crystal, symmetry, method, average Bader volume of Ce [Å³], average Bader volume of Be [Å³], average Bader volume of Cr [Å³], average Bader volume of S [Å³]
Ce3BeCrS7, "P63, no. 173", DFT (r2SCAN), 20.1, 2.0, 9.5, 27.0